PBE gives LaAgOS (P4/nmm) a volume of the unit cell (Z = 2) of 153.8 Å³ and a volume per atom of 19.23 Å³.